Na2Y14IrO14I14Br5 (space group P-1) by r²SCAN => total spin moment per formula unit 0.00 μB
Zr3CN2 (space group P-3m1) by r²SCAN => total spin moment per formula unit 0.00 μB
cubic Heusler Mn3Ge (space group Fm-3m) by AM05 (remark: doubtful; another spin order may be lower) => total spin moment per formula unit 1.09 μB
B2 HfOs by r2SCAN+rVV10 => total spin moment per formula unit 0.00 μB
Co2BeAl (space group Fm-3m) by r²SCAN => total spin moment per formula unit 0.00 μB
K3YSc2Se2S4 (space group C2/m) by HSE06 => total spin moment per formula unit 0.00 μB
Ca2BN2(N3) (space group R-3m) by r²SCAN => total spin moment per formula unit 0.00 μB
Nb5Ru (space group Cmmm) by r²SCAN => total spin moment per formula unit 0.00 μB
Rh3CoAl4 (space group P4/mmm) by SCAN => total spin moment per formula unit 0.55 μB
RuFeIr3 (space group C2/m) by HSE06 (remark: other calculations of this phase find no net moment) => total spin moment per formula unit 3.61 μB
FeRhPdZn (space group F-43m) by r2SCAN+rVV10 => total spin moment per formula unit 4.14 μB
InAlN2 (space group Pmc21) by r2SCAN+rVV10 => total spin moment per formula unit 0.00 μB